Formula	Symmetry	Functional	Result
InH$_{2}$F	P4/mmm	r²SCAN	volume of the conventional unit cell (4 atoms) 60.24 Å³
Zr$_{3}$Bi$_{2}$Te	P6$_{3}$/mmc	r2SCAN+rVV10	volume of the conventional unit cell (Z = 2) 313.4 Å³
YAl$_{3}$S$_{6}$	P$\bar{3}$1m	r2SCAN+rVV10	volume of the conventional unit cell 446.4 Å³; number of formula units Z 2
GeSSe	Cc	LAK	volume of the conventional unit cell 324.9 Å³; number of formula units Z 4; volume per atom 27.07 Å³
NiAs-type SnCu	P63/mmc	r²SCAN	volume of the conventional unit cell (Z = 2) 74.40 Å³
orthorhombic tridymite (SiO2)	C2221	BKS (force field)	volume of the conventional unit cell (24 atoms) 355.3 Å³
Ir$_{2}$Cu$_{2}$Ni	R$\bar{3}$m	optPBE-vdW	volume of the conventional unit cell (hexagonal axes, 15 atoms) 198.8 Å³
Cs$_{4}$Cu$_{2}$BiAs	Amm2	r2SCAN+rVV10	volume of the conventional unit cell 590.7 Å³; number of formula units Z 2
CaF$_{2}$	Fm$\bar{3}$m	r2SCAN+SOC	volume of the conventional unit cell 160.9 Å³; number of formula units Z 4
LaIr2Al2	P4/nmm	r2SCAN+D3(BJ)	volume of the conventional unit cell 186.3 Å³; number of atoms in the cell 10
rock-salt ScSb	Fm$\bar{3}$m	LDA	volume of the conventional unit cell 189.3 Å³; number of atoms in the cell 8; volume per atom 23.67 Å³
Pb$_{3}$InRu$_{4}$O$_{14}$	C2	r²SCAN	volume of the conventional unit cell (44 atoms) 546.5 Å³; volume per atom 12.42 Å³
Nb$_{2}$Fe$_{3}$Al	P6$_{3}$/mmc	PET-OMat-S (machine-learned potential)	volume of the conventional unit cell (Z = 2) 164.5 Å³; volume per atom 13.71 Å³
CSi$_{3}$	P3m1	PET-MAD-S 1.6 (machine-learned potential)	volume of the conventional unit cell (Z = 1) 58.18 Å³; volume per atom 14.55 Å³
T′-Nd$_{2}$CuO$_{4}$	-	vdW-DF2	volume of the conventional unit cell 207.2 Å³; number of atoms in the cell 14
Co$_{4}$NiPt$_{4}$	I4/mmm	r²SCAN	volume of the conventional unit cell (Z = 2) 234.2 Å³; volume per atom 13.01 Å³